| formula | symmetry | case | functional | remark | result | expt. |
|---|---|---|---|---|---|---|
| plutonium iridium silicide PuIr6Si4 | P-6m2 | - | r²SCAN | - | energy above the convex hull 0.0 meV/atom; cohesive energy (E_coh) 6.73 eV atom⁻¹; density of states at the Fermi level 0.44 per eV per atom; Sommerfeld parameter γ from the bare DOS at EF 11.4 mJ/(mol K²); mass density 15.44 g cm⁻³; formation energy per atom including spin-orbit coupling -0.832 eV atom⁻¹ | - |
| Ni-Hg compound Ni5Hg | Cmmm | - | PBEsol+DMFT | - | linear specific heat coefficient γ 86.76 mJ/(mol K²) | - |
| hafnium zirconium phosphide HfZr3P4 | P3m1 | - | r²SCAN | - | energy above the convex hull 1 meV/atom; cohesive energy (E_coh) 6.15 eV atom⁻¹; density of states at the Fermi level 0.30 per eV per atom; Sommerfeld parameter γ from the bare DOS at EF 5.60 mJ/(mol K²); mass density 6.45 g cm⁻³; formation energy per atom including spin-orbit coupling -1.528 eV atom⁻¹ | - |
| Mg-Pd-Al compound MgPd2Al | Fm-3m | - | LDA | - | wavenumber of the lowest-lying optical phonon at the Brillouin zone centre (negative if imaginary) 128.7 1/cm; mean linear expansion coefficient α at 300 K 12.83 ×10⁻⁶ K⁻¹; Grüneisen constant γ at 300 K 2.145; isobaric heat capacity Cp at T = 300 K 95.04 J/(mol K); absolute entropy at 298.15 K 125.84 J/(mol K) | - |
| scandium titanium nitride Sc2TiN3 | P-3m1 | using the Sc2HfN3 cell parameters | PBEsol+DMFT | - | linear specific heat coefficient γ 3.762 mJ/(mol K²) | - |
| C15 TaV2 | - | - | PBEsol+DMFT | - | linear specific heat coefficient γ 17.508 mJ/(mol K²) | - |
| Ho7Co4InGe12 | P4/m | - | r²SCAN | - | energy above the convex hull 0.0 meV/atom; density of states at the Fermi level 0.42 per eV per atom; Sommerfeld parameter γ from the bare DOS at EF 23.8 mJ/(mol K²); mass density 8.98 g cm⁻³ | - |
| V3Cu | Cmmm | at 5 GPa | PBEsol+DMFT | - | linear specific heat coefficient γ 10.724 mJ/(mol K²) | - |
| sodium strontium arsenide NaSrAs | P-62m | - | r2SCAN+rVV10 | - | S_vib(50 K) 12.9 J/(mol K); S_vib(100 K) 42.0 J/(mol K); S_vib(200 K) 85.5 J/(mol K); S_vib(298 K) 113.7 J/(mol K); S_vib(600 K) 165.0 J/(mol K); S_vib(1000 K) 203.1 J/(mol K) | - |
| YTeF | P4/nmm | - | r2SCAN+rVV10 | - | heat capacity Cv at 50 K 22.5 J/(mol K); heat capacity Cv at 100 K 48.3 J/(mol K); heat capacity Cv at 200 K 66.0 J/(mol K); heat capacity Cv at 298 K 70.5 J/(mol K); heat capacity Cv at 600 K 73.8 J/(mol K); heat capacity Cv at 1000 K 74.4 J/(mol K) | - |
| Pt-Pd-Mg compound PtPd2Mg | P4/mmm | - | PBEsol+DMFT | - | linear specific heat coefficient γ 7.352 mJ/(mol K²) | - |
| Sr5Ir3O12 | P-62m | - | r²SCAN | - | heat capacity Cv at 50 K 70 J/(mol K); heat capacity Cv at 100 K 174 J/(mol K); heat capacity Cv at 200 K 324 J/(mol K); heat capacity Cv at 298 K 400 J/(mol K); heat capacity Cv at 600 K 470 J/(mol K); heat capacity Cv at 1000 K 488 J/(mol K) | - |
| nickel zinc arsenide Ni2ZnAs | P21/c | - | r²SCAN | - | energy above the convex hull 76 meV/atom; cohesive energy (E_coh) 3.62 eV atom⁻¹; density of states at the Fermi level 0.39 per eV per atom; Sommerfeld parameter γ from the bare DOS at EF 3.68 mJ/(mol K²); mass density 8.07 g cm⁻³ | - |
| Be6TiGe2O12 | P-1 | - | r2SCAN, quasi-harmonic to first order, at constant pressure, with the electrons' part, if any | - | CP (r²SCAN, T = 300 K) 317 J/(mol K) | - |
| U-Ni-Al compound U3Ni5Al19 | Cmcm | - | r²SCAN | - | energy above the convex hull 0.0 meV/atom; cohesive energy (E_coh) 4.43 eV atom⁻¹; density of states at the Fermi level 0.34 per eV per atom; Sommerfeld parameter γ from the bare DOS at EF 21.9 mJ/(mol K²); mass density 5.80 g cm⁻³; formation energy per atom including spin-orbit coupling -0.436 eV atom⁻¹ | - |
| La-Rh-Sn compound La4RhSn | P21/m | - | r²SCAN | - | energy above the convex hull 66 meV/atom; cohesive energy (E_coh) 4.71 eV atom⁻¹; density of states at the Fermi level 0.69 per eV per atom; Sommerfeld parameter γ from the bare DOS at EF 9.84 mJ/(mol K²); mass density 6.64 g cm⁻³; formation energy per atom including spin-orbit coupling -0.635 eV atom⁻¹ | - |
| tetragonal Tl2Ba2CuO6 | - | - | r²SCAN | - | energy above the convex hull 0.0 meV/atom; cohesive energy (E_coh) 4.25 eV atom⁻¹; density of states at the Fermi level 0.06 per eV per atom; Sommerfeld parameter γ from the bare DOS at EF 1.6 mJ/(mol K²); mass density 7.95 g cm⁻³; formation energy per atom including spin-orbit coupling -1.585 eV atom⁻¹ | density 8.06 g/cm³ |
| La-Pd-Ga compound La3Pd4Ga4 | Immm | - | r²SCAN | - | energy above the convex hull 0.0 meV/atom; cohesive energy (E_coh) 4.48 eV atom⁻¹; density of states at the Fermi level 0.49 per eV per atom; Sommerfeld parameter γ from the bare DOS at EF 12.8 mJ/(mol K²); mass density 8.24 g cm⁻³ | - |
| barium manganese zirconium oxide Ba4Mn3ZrO12 | R-3m | - | r2SCAN+U | - | heat capacity Cv at 50 K 74 J/(mol K); heat capacity Cv at 100 K 174 J/(mol K); heat capacity Cv at 200 K 320 J/(mol K); heat capacity Cv at 298 K 394 J/(mol K); heat capacity Cv at 600 K 468 J/(mol K); heat capacity Cv at 1000 K 486 J/(mol K) | - |
| amorphous Fe60Co20P20 | - | - | r²SCAN | a learned potential made the glass; some cells are partly ordered | vibrational entropy at 300 K 3.36 k_B per atom; vibrational zero-point energy 40.2 meV/atom | - |
| 2H-CuInO2 | P63/mmc | - | r²SCAN | - | S_vib(50 K) 10.4 J/(mol K); S_vib(100 K) 30.4 J/(mol K); S_vib(200 K) 66.8 J/(mol K); S_vib(298 K) 96.0 J/(mol K); S_vib(600 K) 157.6 J/(mol K); S_vib(1000 K) 206.8 J/(mol K) | - |
| Ti7VN8 | Fm-3m | - | r²SCAN | - | specific heat c at T = 300 K 0.611 J g⁻¹ K⁻¹; Cel 5 J/(mol K) | - |
| Zr-Cu-Zn compound Zr6Cu7Zn16 | Fm-3m | - | r²SCAN | - | energy above the convex hull 0.0 meV/atom; cohesive energy (E_coh) 3.21 eV atom⁻¹; density of states at the Fermi level 0.43 per eV per atom; Sommerfeld parameter γ from the bare DOS at EF 29.9 mJ/(mol K²); mass density 7.85 g cm⁻³ | - |
| LaCo2SiN | Cmcm | using the LaMn2SiN cell parameters | PBEsol+DMFT | - | linear specific heat coefficient γ 31.610 mJ/(mol K²) | - |
| ScBC | P63/mmc | - | r²SCAN | - | energy above the convex hull 45 meV/atom; cohesive energy (E_coh) 6.60 eV atom⁻¹; density of states at the Fermi level 0.12 per eV per atom; Sommerfeld parameter γ from the bare DOS at EF 0.81 mJ/(mol K²); mass density 4.20 g cm⁻³ | - |
| Y-Zr-Ni compound YZrNi4 | F-43m | - | r²SCAN | - | energy above the convex hull 76 meV/atom; cohesive energy (E_coh) 5.08 eV atom⁻¹; density of states at the Fermi level 0.74 per eV per atom; Sommerfeld parameter γ from the bare DOS at EF 10.50 mJ/(mol K²); mass density 7.98 g cm⁻³ | - |
| iron aluminum silicide FeAlSi | I4mm | temperature: 300 | self-consistent phonons (a learned potential corrected by r2SCAN, on DFT's structure as the potential relaxed it when warm) | - | vibrational entropy at 300 K from SCPH with an r2SCAN-corrected machine-learning potential 62.1 J/(mol K); dynamical stabilization temperature (SCPH, r2SCAN-corrected potential) 0.0 K; lattice anharmonicity σ at 300 K (SCPH with an r²SCAN-corrected force field, zero-point effects omitted) 0.17 | - |
| lithium ruthenium hydride Li4RuH6 | R-3c | - | r²SCAN | - | heat capacity Cv at 50 K 16 J/(mol K); heat capacity Cv at 100 K 52 J/(mol K); heat capacity Cv at 200 K 108 J/(mol K); heat capacity Cv at 298 K 147 J/(mol K); heat capacity Cv at 600 K 212 J/(mol K); heat capacity Cv at 1000 K 244 J/(mol K) | - |
| Ta-Pt compound TaPt8 | I4/mmm | - | r²SCAN | - | energy above the convex hull 0.0 meV/atom; cohesive energy (E_coh) 6.38 eV atom⁻¹; density of states at the Fermi level 0.86 per eV per atom; Sommerfeld parameter γ from the bare DOS at EF 18.27 mJ/(mol K²); mass density 20.85 g cm⁻³; formation energy per atom including spin-orbit coupling -0.425 eV atom⁻¹ | - |
| CoTi2Cu2 | P-3m1 | - | PBEsol+DMFT | - | linear specific heat coefficient γ 15.380 mJ/(mol K²) | - |
| Cu-Sn compound Cu3Sn | Pm-3m | - | PET-OMAD-S (machine-learned potential) | - | mean linear expansion coefficient α at 300 K 23.98 ×10⁻⁶ K⁻¹; Grüneisen constant γ at 300 K 2.808; isobaric heat capacity Cp at T = 300 K 102.20 J/(mol K); absolute entropy at 298.15 K 158.32 J/(mol K) | Cu3Sn (orthorhombic, Cmcm): linear thermal expansion coefficient 19 10⁻⁶/K (298 to 333 K); Cu3Sn (phase not stated): heat capacity 101 J/(mol K) (298 K) |
| Ti-Ru compound Ti5Ru | P63/mmc | - | r²SCAN | - | energy above the convex hull 119 meV/atom; cohesive energy (E_coh) 5.12 eV atom⁻¹; density of states at the Fermi level 1.02 per eV per atom; Sommerfeld parameter γ from the bare DOS at EF 14.46 mJ/(mol K²); mass density 5.62 g cm⁻³ | - |